Calculated properties

SmEr3S6 (P21/m); r2SCAN; isochoric heat capacity (50 K): 66 J/(mol K); isochoric heat capacity (100 K): 144 J/(mol K); isochoric heat capacity (200 K): 211 J/(mol K); isochoric heat capacity (298 K): 231 J/(mol K); isochoric heat capacity (600 K): 245 J/(mol K); isochoric heat capacity (1000 K): 248 J/(mol K)
BiZrTaO6 (P-31c, trigonal); r2SCAN; isochoric heat capacity (50 K): 40.5 J/(mol K); isochoric heat capacity (100 K): 81.0 J/(mol K); isochoric heat capacity (200 K): 143.1 J/(mol K); isochoric heat capacity (298 K): 176.4 J/(mol K); isochoric heat capacity (600 K): 209.7 J/(mol K); isochoric heat capacity (1000 K): 218.7 J/(mol K)
Ba3MnS5 (I4/mcm, tetragonal); r2SCAN+rVV10; isochoric heat capacity (50 K): 86.4 J/(mol K); isochoric heat capacity (100 K): 150.3 J/(mol K); isochoric heat capacity (200 K): 195.3 J/(mol K); isochoric heat capacity (298 K): 209.7 J/(mol K); isochoric heat capacity (600 K): 220.5 J/(mol K); isochoric heat capacity (1000 K): 223.2 J/(mol K)
NaIO2F2 (Cmcm, orthorhombic); r2SCAN; isochoric heat capacity (50 K): 34.2 J/(mol K); isochoric heat capacity (100 K): 69.6 J/(mol K); isochoric heat capacity (200 K): 106.8 J/(mol K); isochoric heat capacity (298 K): 123.6 J/(mol K); isochoric heat capacity (600 K): 141.0 J/(mol K); isochoric heat capacity (1000 K): 146.4 J/(mol K)
LiTbO2 (Pnma, orthorhombic); r2SCAN; isochoric heat capacity (50 K): 11.6 J/(mol K); isochoric heat capacity (100 K): 30.8 J/(mol K); isochoric heat capacity (200 K): 62.8 J/(mol K); isochoric heat capacity (298 K): 78.8 J/(mol K); isochoric heat capacity (600 K): 93.6 J/(mol K); isochoric heat capacity (1000 K): 97.6 J/(mol K)
CaGaIrO6 (P-31c, trigonal); r2SCAN; isochoric heat capacity (50 K): 27.9 J/(mol K); isochoric heat capacity (100 K): 72.0 J/(mol K); isochoric heat capacity (200 K): 136.8 J/(mol K); isochoric heat capacity (298 K): 171.9 J/(mol K); isochoric heat capacity (600 K): 207.9 J/(mol K); isochoric heat capacity (1000 K): 218.7 J/(mol K)
ordered Ba0.25Sr0.75S (P4/mmm, tetragonal); r2SCAN+rVV10; isochoric heat capacity (50 K): 15.8 J/(mol K); isochoric heat capacity (100 K): 33.6 J/(mol K); isochoric heat capacity (200 K): 44.6 J/(mol K); isochoric heat capacity (298 K): 47.4 J/(mol K); isochoric heat capacity (600 K): 49.2 J/(mol K); isochoric heat capacity (1000 K): 49.6 J/(mol K)
Sr2AlVO5 (Ima2, orthorhombic); r2SCAN+U; isochoric heat capacity (50 K): 25.2 J/(mol K); isochoric heat capacity (100 K): 73.8 J/(mol K); isochoric heat capacity (200 K): 139.5 J/(mol K); isochoric heat capacity (298 K): 173.7 J/(mol K); isochoric heat capacity (600 K): 207.9 J/(mol K); isochoric heat capacity (1000 K): 217.8 J/(mol K)
Pt2GeO6 (C2/m); r2SCAN+rVV10; isochoric heat capacity (50 K): 19.8 J/(mol K); isochoric heat capacity (100 K): 49.5 J/(mol K); isochoric heat capacity (200 K): 111.6 J/(mol K); isochoric heat capacity (298 K): 154.8 J/(mol K); isochoric heat capacity (600 K): 202.5 J/(mol K); isochoric heat capacity (1000 K): 216.0 J/(mol K)
CaAgSb (P63mc, hexagonal); r2SCAN+rVV10; isochoric heat capacity (50 K): 33.3 J/(mol K); isochoric heat capacity (100 K): 57.6 J/(mol K); isochoric heat capacity (200 K): 69.6 J/(mol K); isochoric heat capacity (298 K): 72.3 J/(mol K); isochoric heat capacity (600 K): 74.1 J/(mol K); isochoric heat capacity (1000 K): 74.7 J/(mol K)
Na2BaAl4Si4O16 (Iba2, orthorhombic); r2SCAN; isochoric heat capacity (50 K): 65 J/(mol K); isochoric heat capacity (100 K): 178 J/(mol K); isochoric heat capacity (200 K): 340 J/(mol K); isochoric heat capacity (298 K): 443 J/(mol K); isochoric heat capacity (600 K): 586 J/(mol K); isochoric heat capacity (1000 K): 637 J/(mol K)
ordered AgAlSe0.5S1.5 (C2, monoclinic); r2SCAN; isochoric heat capacity (50 K): 30.4 J/(mol K); isochoric heat capacity (100 K): 54.0 J/(mol K); isochoric heat capacity (200 K): 78.8 J/(mol K); isochoric heat capacity (298 K): 88.8 J/(mol K); isochoric heat capacity (600 K): 96.8 J/(mol K); isochoric heat capacity (1000 K): 98.8 J/(mol K)